Simulation summary

formula; functional; remark; result
amorphous Ga12Se74Te14; r2SCAN+rVV10; "a learned potential made the glass; this method failed its lab check; its conductivities tend to be low"; "κAF at 100 K 0.135 W/m·K; κAF at 150 K 0.141 W/m·K; κAF at 200 K 0.144 W/m·K; κAF at 250 K 0.145 W/m·K; κAF at 400 K 0.146 W/m·K; κAF at 500 K 0.147 W/m·K"
amorphous Si0.79Ti0.16Mg0.05O1.95; r2SCAN+rVV10; "a learned potential made the glass; this method failed its lab check; its conductivities tend to be low"; κAF at 600 K 1.04 W/m·K
amorphous Al0.8Si0.2OxNy (N/(N+O) = 0.5); r2SCAN+rVV10; "a learned potential made the glass; this method failed its lab check; its conductivities tend to be low"; κAF at 600 K 1.79 W/m·K
amorphous Nb0.68La0.32O2.18; r2SCAN+rVV10; "a learned potential made the glass; this method failed its lab check; its conductivities tend to be low"; κAF at 600 K 0.798 W/m·K
amorphous Hf67Ga27Zr6 oxide; r2SCAN+rVV10; "a learned potential made the glass; this method failed its lab check; its conductivities tend to be low"; κAF at 600 K 0.981 W/m·K
amorphous Si0.84Mg0.16OxNy (N/(N+O) = 0.69); r2SCAN+rVV10; "a learned potential made the glass; this method failed its lab check; its conductivities tend to be low"; "κAF at 100 K 0.477 W/m·K; κAF at 150 K 0.758 W/m·K; κAF at 200 K 0.970 W/m·K; κAF at 250 K 1.13 W/m·K; κAF at 400 K 1.41 W/m·K; κAF at 500 K 1.51 W/m·K"
amorphous Si60H27C13 at 1.908 g/cm³; r2SCAN+rVV10; "a learned potential made the glass; the alloy has partly unmixed; this method failed its lab check; its conductivities tend to be low"; "κAF at 100 K 0.319 W/m·K; κAF at 150 K 0.412 W/m·K; κAF at 200 K 0.465 W/m·K; κAF at 250 K 0.497 W/m·K; κAF at 400 K 0.539 W/m·K; κAF at 500 K 0.550 W/m·K"
amorphous Hf0.64Sr0.36O1.64; r2SCAN+rVV10; "a learned potential made the glass; this method failed its lab check; its conductivities tend to be low"; κAF at 600 K 0.792 W/m·K
amorphous As23Sb34Se43; r2SCAN+rVV10; "a learned potential made the glass; this method failed its lab check; its conductivities tend to be low"; κAF at 600 K 0.167 W/m·K
amorphous Ti0.62Ba0.19Si0.12Bi0.07O1.775; r2SCAN+rVV10; "a learned potential made the glass; this method failed its lab check; its conductivities tend to be low"; "κAF at 100 K 0.382 W/m·K; κAF at 150 K 0.530 W/m·K; κAF at 200 K 0.639 W/m·K; κAF at 250 K 0.718 W/m·K; κAF at 400 K 0.850 W/m·K; κAF at 500 K 0.892 W/m·K"
amorphous Ge38Sb25Se37; r2SCAN+rVV10; "a learned potential made the glass; this method failed its lab check; its conductivities tend to be low"; κAF at 600 K 0.183 W/m·K
amorphous Si–H (56 at.% Si and 44 at.% H, mass density 1.948 g cm⁻³); r2SCAN+rVV10; "a learned potential made the glass; this method failed its lab check; its conductivities tend to be low"; κAF at 600 K 0.583 W/m·K
amorphous Ge49Sb18Se33; r2SCAN+rVV10; "a learned potential made the glass; this method failed its lab check; its conductivities tend to be low"; κAF at 600 K 0.206 W/m·K
amorphous Zr69Hf24Al7 oxynitride with 50% N; r2SCAN+rVV10; "a learned potential made the glass; this method failed its lab check; its conductivities tend to be low"; "κAF at 100 K 0.428 W/m·K; κAF at 150 K 0.603 W/m·K; κAF at 200 K 0.733 W/m·K; κAF at 250 K 0.826 W/m·K; κAF at 400 K 0.976 W/m·K; κAF at 500 K 1.02 W/m·K"
amorphous Ga26S74; r2SCAN+rVV10; "a learned potential made the glass; this method failed its lab check; its conductivities tend to be low"; "κAF at 100 K 0.165 W/m·K; κAF at 150 K 0.183 W/m·K; κAF at 200 K 0.191 W/m·K; κAF at 250 K 0.196 W/m·K; κAF at 400 K 0.202 W/m·K; κAF at 500 K 0.203 W/m·K"
amorphous Ta36Al35Hf29 oxide; r2SCAN+rVV10; "a learned potential made the glass; this method failed its lab check; its conductivities tend to be low"; "κAF at 100 K 0.353 W/m·K; κAF at 150 K 0.500 W/m·K; κAF at 200 K 0.613 W/m·K; κAF at 250 K 0.698 W/m·K; κAF at 400 K 0.843 W/m·K; κAF at 500 K 0.891 W/m·K"
amorphous Sn0.65Ga0.29In0.06O1.825; r2SCAN+rVV10; "a learned potential made the glass; this method failed its lab check; its conductivities tend to be low"; "κAF at 100 K 0.459 W/m·K; κAF at 150 K 0.621 W/m·K; κAF at 200 K 0.733 W/m·K; κAF at 250 K 0.811 W/m·K; κAF at 400 K 0.935 W/m·K; κAF at 500 K 0.973 W/m·K"
amorphous Al0.4Si0.4Ca0.2O1.6; r2SCAN+rVV10; "a learned potential made the glass; this method failed its lab check; its conductivities tend to be low"; "κAF at 100 K 0.465 W/m·K; κAF at 150 K 0.658 W/m·K; κAF at 200 K 0.793 W/m·K; κAF at 250 K 0.889 W/m·K; κAF at 400 K 1.05 W/m·K; κAF at 500 K 1.11 W/m·K"
amorphous C0.51Si0.49 (mass density 2.469 g cm⁻³); r2SCAN+rVV10; "a learned potential made the glass; the glass is under strong stress; this method failed its lab check; its conductivities tend to be low"; κAF at 600 K 1.40 W/m·K
amorphous As31Se69; r2SCAN+rVV10; "a learned potential made the glass; this method failed its lab check; its conductivities tend to be low"; κAF at 600 K 0.150 W/m·K
amorphous Si33Te49Se18; r2SCAN+rVV10; "a learned potential made the glass; this method failed its lab check; its conductivities tend to be low"; κAF at 600 K 0.120 W/m·K
amorphous Zn0.41Sn0.32Ga0.27O1.455; r2SCAN+rVV10; "a learned potential made the glass; this method failed its lab check; its conductivities tend to be low"; "κAF at 100 K 0.439 W/m·K; κAF at 150 K 0.578 W/m·K; κAF at 200 K 0.672 W/m·K; κAF at 250 K 0.737 W/m·K; κAF at 400 K 0.839 W/m·K; κAF at 500 K 0.870 W/m·K"
amorphous Si74Te26 oxide; r2SCAN+rVV10; "a learned potential made the glass; this method failed its lab check; its conductivities tend to be low"; κAF at 600 K 0.864 W/m·K
amorphous Hf0.76Mg0.19La0.05O1.785; r2SCAN+rVV10; "a learned potential made the glass; this method failed its lab check; its conductivities tend to be low"; "κAF at 100 K 0.405 W/m·K; κAF at 150 K 0.564 W/m·K; κAF at 200 K 0.686 W/m·K; κAF at 250 K 0.773 W/m·K; κAF at 400 K 0.913 W/m·K; κAF at 500 K 0.956 W/m·K"
amorphous Si–C–N–H (35 at.% Si, 11 at.% C, 33 at.% N and 21 at.% H, mass density 2.658 g cm⁻³); r2SCAN+rVV10; "a learned potential made the glass; this method failed its lab check; its conductivities tend to be low"; κAF at 600 K 1.45 W/m·K
amorphous Nb0.39La0.37Ti0.24O2.01; r2SCAN+rVV10; "a learned potential made the glass; this method failed its lab check; its conductivities tend to be low"; "κAF at 100 K 0.396 W/m·K; κAF at 150 K 0.538 W/m·K; κAF at 200 K 0.640 W/m·K; κAF at 250 K 0.713 W/m·K; κAF at 400 K 0.832 W/m·K; κAF at 500 K 0.869 W/m·K"
amorphous Hf36Al35Zr29 oxynitride with 38% N; r2SCAN+rVV10; "a learned potential made the glass; this method failed its lab check; its conductivities tend to be low"; "κAF at 100 K 0.394 W/m·K; κAF at 150 K 0.561 W/m·K; κAF at 200 K 0.691 W/m·K; κAF at 250 K 0.788 W/m·K; κAF at 400 K 0.951 W/m·K; κAF at 500 K 1.00 W/m·K"
amorphous Zn0.31Sn0.3In0.29Ga0.1O1.495; r2SCAN+rVV10; "a learned potential made the glass; this method failed its lab check; its conductivities tend to be low"; "κAF at 100 K 0.457 W/m·K; κAF at 150 K 0.603 W/m·K; κAF at 200 K 0.703 W/m·K; κAF at 250 K 0.772 W/m·K; κAF at 400 K 0.877 W/m·K; κAF at 500 K 0.909 W/m·K"
amorphous Zr0.63Hf0.37O2; r2SCAN+rVV10; "a learned potential made the glass; this method failed its lab check; its conductivities tend to be low"; "κAF at 100 K 0.454 W/m·K; κAF at 150 K 0.646 W/m·K; κAF at 200 K 0.787 W/m·K; κAF at 250 K 0.888 W/m·K; κAF at 400 K 1.05 W/m·K; κAF at 500 K 1.09 W/m·K"
amorphous Si0.66Ca0.21Y0.13OxNy (N/(N+O) = 0.29); r2SCAN+rVV10; "a learned potential made the glass; this method failed its lab check; its conductivities tend to be low"; κAF at 600 K 1.05 W/m·K
amorphous Al70Hf13Si9La8 oxynitride with 7% N; r2SCAN+rVV10; "a learned potential made the glass; this method failed its lab check; its conductivities tend to be low"; κAF at 600 K 1.26 W/m·K
amorphous Sn0.52In0.2W0.18Zn0.1O1.98; r2SCAN+rVV10; "a learned potential made the glass; this method failed its lab check; its conductivities tend to be low"; "κAF at 100 K 0.384 W/m·K; κAF at 150 K 0.501 W/m·K; κAF at 200 K 0.580 W/m·K; κAF at 250 K 0.636 W/m·K; κAF at 400 K 0.725 W/m·K; κAF at 500 K 0.753 W/m·K"